First-principles data

Calculations on Ag2Tl2S3Se (C2, No. 5) with r2SCAN yield a frequency of the lowest Γ-point optical mode (negative values denote imaginary frequencies) of 25.64 cm⁻¹.